Calculated properties

| Compound | Space group | Theory | Remark | Result | lab value |
|---|---|---|---|---|---|
| Ni3Zn2Si | Cmmm | r²SCAN | - | distance to the convex hull 18 meV per atom; crystal binding energy relative to isolated atoms 3.95 eV atom⁻¹; density of states at the Fermi level 0.45 per eV per atom; unenhanced Sommerfeld coefficient γ 6.30 mJ/(mol K²); density 8.17 g/cm3 | - |
| Y₃RhPt₂AlSn₂ | Amm2 | r²SCAN | - | distance to the convex hull 25 meV per atom; crystal binding energy relative to isolated atoms 5.50 eV atom⁻¹; density of states at the Fermi level 0.47 per eV per atom; unenhanced Sommerfeld coefficient γ 9.90 mJ/(mol K²); density 9.09 g/cm3; formation energy E_f calculated with spin–orbit coupling (SOC) -1.122 eV atom⁻¹ | - |
| tetragonal Mo₅Si₃ | - | r²SCAN | - | S_vib(50 K) 8.0 J/(mol K); S_vib(100 K) 46.4 J/(mol K); S_vib(200 K) 131.2 J/(mol K); S_vib(298 K) 196.8 J/(mol K); S_vib(600 K) 327.2 J/(mol K); S_vib(1000 K) 426.4 J/(mol K) | standard entropy 207.5 J/(mol K) |
| Na₂PbMnBr₈ | P2/m | r2SCAN+U+rVV10 | - | distance to the convex hull 87 meV per atom; density of states at the Fermi level 0.29 per eV per atom; unenhanced Sommerfeld coefficient γ 8.3 mJ/(mol K²); density 4.44 g/cm3; formation energy E_f calculated with spin–orbit coupling (SOC) -1.071 eV atom⁻¹ | - |
| LaNiAl11 | C2/m | r²SCAN | - | distance to the convex hull 48 meV per atom; crystal binding energy relative to isolated atoms 3.93 eV atom⁻¹; density of states at the Fermi level 0.43 per eV per atom; unenhanced Sommerfeld coefficient γ 13.3 mJ/(mol K²); density 3.73 g/cm3 | - |
| CaFeZnP | P4/nmm | r²SCAN | - | distance to the convex hull 192 meV per atom; crystal binding energy relative to isolated atoms 3.44 eV atom⁻¹; density of states at the Fermi level 0.50 per eV per atom; unenhanced Sommerfeld coefficient γ 4.68 mJ/(mol K²); density 4.24 g/cm3 | - |
| Ti₃Mn₂Fe | P4/mmm | r²SCAN | - | distance to the convex hull 5 meV per atom; crystal binding energy relative to isolated atoms 4.35 eV atom⁻¹; density of states at the Fermi level 0.71 per eV per atom; unenhanced Sommerfeld coefficient γ 10.02 mJ/(mol K²); density 6.31 g/cm3 | - |
| 60TiO₂-40ZrO₂ glass (mol%) | - | r2SCAN+rVV10 | a learned potential made the glass | vibrational entropy (300 K) 2.10 k_B per atom; zero-point energy 72.6 meV per atom | - |
| LaScPd | P4/nmm | r²SCAN | - | distance to the convex hull 6 meV per atom; crystal binding energy relative to isolated atoms 4.64 eV atom⁻¹; density of states at the Fermi level 1.09 per eV per atom; unenhanced Sommerfeld coefficient γ 7.68 mJ/(mol K²); density 6.37 g/cm3 | - |
| TaNb2Zn | P4mm | r²SCAN | - | distance to the convex hull 70 meV per atom; crystal binding energy relative to isolated atoms 5.60 eV atom⁻¹; density of states at the Fermi level 0.83 per eV per atom; unenhanced Sommerfeld coefficient γ 7.80 mJ/(mol K²); density 10.56 g/cm3; formation energy E_f calculated with spin–orbit coupling (SOC) -0.028 eV atom⁻¹ | - |
| Ti3GaN | Cmcm | PBEsol+DMFT at 600 K with a fixed double counting | - | magnetic-ion PDOS normalized to the total DOS at the poorer DMFT gap edge (0 when the gap is absent or determined by a wide band) 0.00 %; electronic heat capacity coefficient by DMFT 8.60 mJ/(mol K²) | - |
| Hf₂RuSi₂ | Immm | r²SCAN | - | distance to the convex hull 38 meV per atom; crystal binding energy relative to isolated atoms 6.57 eV atom⁻¹; density of states at the Fermi level 0.44 per eV per atom; unenhanced Sommerfeld coefficient γ 5.25 mJ/(mol K²); density 10.53 g/cm3; formation energy E_f calculated with spin–orbit coupling (SOC) -0.902 eV atom⁻¹ | - |